| Crystal | Symmetry | Functional | Shear modulus [GPa] | Young's modulus [GPa] | Poisson ratio | Density [g/cm³] | Hydrostatic bulk modulus [GPa] | Universal anisotropy index |
|---|---|---|---|---|---|---|---|---|
| orthorhombic Y2Co3 | Immm, #71 | DFT (r2SCAN) | 36.9 | 97.9 | 0.33 | 6.58 | 93.7 | 0.63 |